First-principles data

Within r2SCAN+rVV10, KMgP (space group P4/nmm) is found to have a volume of 24.6 Å³ per atom.
Zn4RhSc (space group No. 216) (uniaxial strain ∥ [001]: +2.4%) was studied in PBEsol, where its volume equals 14.3 Å³ per atom.
Within r2SCAN+rVV10, P43212 Cu2S(100) on P-4m2 InGaSb2(100) [zincblende (110)] is found to have a work of separation of 0.44 J/m², a shortest distance across of 2.53 Å and an interface dipole of 0.61 eV.
TaWS4 (space group P-6m2) was studied in r2SCAN+D3(BJ), where its lattice constant a equals 3.246 Å, its lattice constant c equals 12.29 Å, its density equals 7.304 g/cm³ and its mean distance to the nearest neighbour equals 2.435 Å.